4H-BaRhO3 (P63/mmc) by r²SCAN+DMFT at 600 K, paramagnetic, with an assumed rate for phonons (remark: with mostly assumed scattering) => dc resistivity ρ at T = 600 K (DMFT) 264 μΩ-cm, DMFT Seebeck coefficient at 600 K 29.2 uV/K